compound  space group  functional  result
Hg3PaS2Cl6  C2/m  r2SCAN+rVV10  zz component of the S electric-field-gradient tensor in its principal axis system -15.6 ×10²¹ V/m²; η of the EFG at S 0.32; magnitude of e²qQ/h at the S site 26.2 MHz; max. NQR freq. (S) 13.3 MHz
RbEuSiS₄  P2₁2₁2₁  r2SCAN+rVV10  zz component of the Rb electric-field-gradient tensor in its principal axis system 3.03 ×10²¹ V/m²; η of the EFG at Rb 0.49; magnitude of e²qQ/h at the Rb site 9.78 MHz; max. NQR freq. (Rb) 5.08 MHz; zz component of the Si electric-field-gradient tensor in its principal axis system -0.98 ×10²¹ V/m²; η of the EFG at Si 0.49
NbPd₆Bi  P4/mmm  r2SCAN  zz component of the Nb electric-field-gradient tensor in its principal axis system -0.20 ×10²¹ V/m²; η of the EFG at Nb 0.00; magnitude of e²qQ/h at the Nb site 1.56 MHz; max. NQR freq. (Nb) 0.260 MHz; zz component of the Bi electric-field-gradient tensor in its principal axis system 2.70 ×10²¹ V/m²; η of the EFG at Bi 0.00
Co2MnV3(PO4)6  P1  r2SCAN+U  zz component of the Mn electric-field-gradient tensor in its principal axis system -8.20 ×10²¹ V/m²; η of the EFG at Mn 0.42; magnitude of e²qQ/h at the Mn site 65.5 MHz; max. NQR freq. (Mn) 19.0 MHz
Ca₃BiP  C2/m  r2SCAN+rVV10  zz component of the Bi electric-field-gradient tensor in its principal axis system -8.19 ×10²¹ V/m²; η of the EFG at Bi 0.77; magnitude of e²qQ/h at the Bi site 83.6 MHz; max. NQR freq. (Bi) 13.2 MHz; zz component of the P electric-field-gradient tensor in its principal axis system 4.08 ×10²¹ V/m²; η of the EFG at P 0.10
Cs₂Cr₂UO₉(NO₃)₂  P-1  r2SCAN  zz component of the U electric-field-gradient tensor in its principal axis system 99.7 ×10²¹ V/m²; η of the EFG at U 0.07
MgAu2F8  P21/c  r2SCAN  zz component of the Mg electric-field-gradient tensor in its principal axis system -0.74 ×10²¹ V/m²; η of the EFG at Mg 0.49; magnitude of e²qQ/h at the Mg site 3.56 MHz; max. NQR freq. (Mg) 1.02 MHz
La₂IrAg  P2₁/m  r2SCAN  zz component of the Ag electric-field-gradient tensor in its principal axis system 6.81 ×10²¹ V/m²; η of the EFG at Ag 0.37
Sc₂MoMn₃  C2/m  r2SCAN  zz component of the Sc electric-field-gradient tensor in its principal axis system 1.34 ×10²¹ V/m²; η of the EFG at Sc 0.47; magnitude of e²qQ/h at the Sc site 7.13 MHz; max. NQR freq. (Sc) 1.49 MHz; zz component of the Mo electric-field-gradient tensor in its principal axis system -5.59 ×10²¹ V/m²; η of the EFG at Mo 0.67
SrNi₂Ga₂  I4/mmm  r2SCAN  zz component of the Sr electric-field-gradient tensor in its principal axis system -4.96 ×10²¹ V/m²; η of the EFG at Sr 0.00; magnitude of e²qQ/h at the Sr site 36.6 MHz; max. NQR freq. (Sr) 6.10 MHz; zz component of the Ni electric-field-gradient tensor in its principal axis system -0.93 ×10²¹ V/m²; η of the EFG at Ni 0.00
AuZn₆Ga₂  Immm  r2SCAN  zz component of the Ga electric-field-gradient tensor in its principal axis system 0.26 ×10²¹ V/m²; η of the EFG at Ga 0.95; magnitude of e²qQ/h at the Ga site 1.09 MHz; max. NQR freq. (Ga) 0.621 MHz
Ti₄SnGeN₂  P-6m2  r2SCAN  zz component of the Sn electric-field-gradient tensor in its principal axis system -26.1 ×10²¹ V/m²; η of the EFG at Sn 0.00; zz component of the Ge electric-field-gradient tensor in its principal axis system -19.3 ×10²¹ V/m²; η of the EFG at Ge 0.00; magnitude of e²qQ/h at the Ge site 91.7 MHz; max. NQR freq. (Ge) 15.3 MHz
RbAg₂PO₄  I-42m  r2SCAN  zz component of the P electric-field-gradient tensor in its principal axis system 0.045 ×10²¹ V/m²; η of the EFG at P 0.00; zz component of the O electric-field-gradient tensor in its principal axis system 8.19 ×10²¹ V/m²; η of the EFG at O 0.68; magnitude of e²qQ/h at the O site 5.07 MHz; max. NQR freq. (O) 1.41 MHz
Ba₂(NO₃)(OH)₃  P-62m  r2SCAN  zz component of the Ba electric-field-gradient tensor in its principal axis system -7.36 ×10²¹ V/m²; η of the EFG at Ba 0.00; magnitude of e²qQ/h at the Ba site 42.0 MHz; max. NQR freq. (Ba) 21.0 MHz; zz component of the N electric-field-gradient tensor in its principal axis system -0.38 ×10²¹ V/m²; η of the EFG at N 0.00
V₅Ru₆As  Immm  r2SCAN  zz component of the As electric-field-gradient tensor in its principal axis system -2.85 ×10²¹ V/m²; η of the EFG at As 0.70; magnitude of e²qQ/h at the As site 21.4 MHz; max. NQR freq. (As) 11.6 MHz
La₂Y₂In  R-3m  r2SCAN  zz component of the La electric-field-gradient tensor in its principal axis system -1.65 ×10²¹ V/m²; η of the EFG at La 0.00; magnitude of e²qQ/h at the La site 8.20 MHz; max. NQR freq. (La) 1.76 MHz; zz component of the Y electric-field-gradient tensor in its principal axis system -4.64 ×10²¹ V/m²; η of the EFG at Y 0.00